Simulation summary

Compound  Symmetry  Method  Energy above the convex hull [meV per atom]  Cohesion energy [eV per atom]  Mass per unit volume [g/cm3]
Na2MnZr2Se6  C2/m  r2SCAN+rVV10  10  4.51  4.70